DFT results

## Au2 In2 La1 (P4/nmm)
r2SCAN results
450 nm reflectance: 44 %
550 nm reflectance: 51 %
633 nm reflectance: 61 %
650 nm reflectance: 61 %

## Cu1 La2 Li1 O2 Te2 (P4̄m2)
r2SCAN results
hole effective mass in the ab plane: 0.47 m_e
hole effective mass along the c axis: 2.8 m_e

## Ir6 Mo1 Ti8 W1 (I4/mmm)
MACE-MPA-0 (machine-learned potential) results
formation enthalpy: -0.69 eV per atom

## Fe2 La1 Si2 (101) (I4/mmm), outermost layer half a plane of La, subsurface Fe
r2SCAN results
mean of the two principal surface stresses (tension positive): 0.1 N/m

## Fe2 Si1 Ta1 (Cmcm)
r2SCAN results
electric field gradient V_zz at Fe: -3.20 ×10²¹ V/m²
asymmetry parameter of the electric field gradient at Fe: 0.70
electric field gradient V_zz at Ta: -10.2 ×10²¹ V/m²
asymmetry parameter of the electric field gradient at Ta: 0.41
abs(C_Q) for Ta: 780 MHz
frequency of the uppermost Ta NQR line: 164 MHz

## zincblende ZnTe, tin replacing zinc (Sn(Zn)), 1 in every 16 substituted
LDA results
remark: doubtful: it includes the strain energy of another functional's geometry
substitutional energy: 1.82 eV

## As2 Ga2 O7 Sr1 (R32)
r2SCAN results
ΔE_hull: 10 meV atom⁻¹
cohesive energy per atom: 4.77 eV per atom
ρ: 4.18 g/cm³

## Cd1 Cu2 Ge1 S2 Se2 (Fmm2), magnesium replacing copper (Mg(Cu))
HSE06 results
charge-state transition level (+1/0) referenced to the VBM: 1.21 eV
charge-state transition level (+1/0) under the CBM: 0.01 eV

## SrAgZnSn2 (I-4m2)
r2SCAN results
atomic volume: 25.1 Å³/atom

## Be2PN3 (Cmc21), electrons
r²SCAN+SOC results
largest ratio of power factor to scattering time at room temperature: 15 ×10¹⁰ W/(m K² s)
largest ratio of power factor to scattering time at 600 K: 48 ×10¹⁰ W/(m K² s)
largest ratio of power factor to scattering time at 900 K: 83 ×10¹⁰ W/(m K² s)

## In2 Se6 Zn3 (R3)
r2SCAN results
remark: signs depend on the cell's orientation
second harmonic generation (SHG) coefficient d33: 49.7 pm/V
second harmonic generation (SHG) coefficient d31: -14.0 pm/V
second harmonic generation (SHG) coefficient d11: 5.20 pm/V
second harmonic generation (SHG) coefficient d22: -0.31 pm/V

## C3 W2 Y2 (C2/m)
r2SCAN results
g(E_F): 0.36 per eV per atom